Simulation summary

crystal, symmetry, theory, volume of the unit cell [Å³], number of atoms in the cell, volume per atom [Å³]
tantalum niobium carbide Ta5NbC6, "C2/m, monoclinic", r2SCAN, 268.0, 24, 11.17